Calculated properties

* Mg3Co2Ge in Fd-3m: DFT-r2SCAN cell volume (Z = 16) 1500 Å³
* Au3HfTe4 in #215: DFT-r2SCAN cell volume (Z = 1) 242.5 Å³
* Hf3GeSn2 in #187: rev-vdW-DF2 cell volume 137.5 Å³, number of formula units Z 1
* ThHf7C8 in #225: DFT (LDA) unit cell volume (64 atoms) 817.9 Å³
* YMoSe3 in #2: r2SCAN+rVV10 unit-cell volume (80 atoms) 1910 Å³
* Ge3Si5 in Cm: DFT-PBE unit-cell volume 365.3 Å³, number of atoms in the cell 16, volume per atom 22.83 Å³
* Sc5Co4Sb in #123: SevenNet-l3i5 (machine-learned potential) unit cell volume 170.6 Å³, number of atoms in the cell 10, volume per atom 17.06 Å³
* Ag2Ni in #164: r2SCAN+rVV10 volume of the unit cell 44.16 Å³, number of formula units Z 1